compound & symmetry & theory & cell volume V (hexagonal axes) [Å³] & number of formula units Z \\
\hline
AuGaO2 & R-3m & r²SCAN+rVV10 & 142.7 & 3 \\